Calculated properties

r2SCAN run on Ra3AlO5 (I4/mcm) finished: magnetization = 0.071 T, spin polarisation P(E_F) = -100 %
r2SCAN run on Y7Ni2S2 (Imm2) finished: magnetization = 0.065 T, spin polarisation P(E_F) = 30 %
r2SCAN run on Ce7Ir3 (P63mc) finished: magnetization = 0.087 T
r2SCAN run on Fe8Ni (I4/mmm) finished: magnetization = 2.48 T, spin polarisation P(E_F) = -38 %